DFT results

Q: What does r²SCAN+rVV10 give for K2ReS4 (P21/m)?
A: The size of the spin moment per rhenium atom with spin-orbit interaction included is 0.44 μ_B and the total m_s (with SOC) is 0.97 μB per formula unit.

Q: What does DFT-r2SCAN give for CoPd2Sn6 (P21/c)?
A: The size of the spin moment per cobalt atom with spin-orbit interaction included is 0.73 μ_B.

Q: What does r²SCAN+U give for NiAmAtO6 (P312)?
A: The size of the spin moment per nickel atom with spin-orbit interaction included is 1.62 μ_B, the size of the spin moment per americium atom with spin-orbit interaction included is 4.11 μ_B and the total m_s (with SOC) is 5.86 μB per formula unit.

Task: estimate the DFT-r2SCAN result for U3Ni5Al19 (Cmcm).
Answer: size of the spin moment per uranium atom with spin-orbit interaction included 2.18 μ_B

Q: What does r²SCAN+U+rVV10 give for RbVSbI6 (P312)?
A: The size of the spin moment per vanadium atom with spin-orbit interaction included is 2.68 μ_B.

Q: What does r²SCAN+U give for UMoO4 (Cmmm)?
A: The size of the spin moment per uranium atom with spin-orbit interaction included is 0.92 μ_B, the size of the spin moment per molybdenum atom with spin-orbit interaction included is 1.74 μ_B and the total m_s (with SOC) is 3.93 μB per formula unit.

Q: What does DFT-r2SCAN give for ZrCrPt14 (P4/mmm)?
A: The size of the spin moment per chromium atom with spin-orbit interaction included is 3.10 μ_B.

Task: estimate the DFT-r2SCAN result for Cs2Cu3HgF12 (C2/m).
Answer: size of the spin moment per copper atom with spin-orbit interaction included 1.04 μ_B and total m_s (with SOC) 1.50 μB per formula unit

Q: What does r²SCAN+U give for CrIrF6 (R-3)?
A: The size of the spin moment per chromium atom with spin-orbit interaction included is 2.43 μ_B and the total m_s (with SOC) is 3.00 μB per formula unit.

Q: What does r²SCAN+U give for U4PuO10 (R-3m)?
A: The size of the spin moment per plutonium atom with spin-orbit interaction included is 3.83 μ_B and the total m_s (with SOC) is 11.46 μB per formula unit.

Task: estimate the DFT-r2SCAN result for Ni2Ir (C2/m).
Answer: size of the spin moment per iridium atom with spin-orbit interaction included 0.54 μ_B and total m_s (with SOC) 1.92 μB per formula unit

Q: What does r²SCAN+U+rVV10 give for Tl3Mn2PdCl9 (P-3m1)?
A: The size of the spin moment per manganese atom with spin-orbit interaction included is 4.34 μ_B and the size of the spin moment per palladium atom with spin-orbit interaction included is 1.13 μ_B.

Task: estimate the DFT-r2SCAN result for AgPuS2 (P21/m).
Answer: size of the spin moment per plutonium atom with spin-orbit interaction included 4.54 μ_B

Q: What does r²SCAN+U give for BiMnF5 (C2/c)?
A: The size of the spin moment per manganese atom with spin-orbit interaction included is 4.27 μ_B.

Task: estimate the DFT-r2SCAN result for TaFe (Pm-3m).
Answer: size of the spin moment per tantalum atom with spin-orbit interaction included 0.30 μ_B, size of the spin moment per iron atom with spin-orbit interaction included 1.60 μ_B and total m_s (with SOC) 1.00 μB per formula unit

Q: What does r²SCAN+rVV10 give for Ba2MgNpS5 (Cmc21)?
A: The size of the spin moment per neptunium atom with spin-orbit interaction included is 2.74 μ_B.